Calculated properties

Tl2VF5 [C2/c] was studied in HSE06, where its calculated E_g equals 3.6 eV.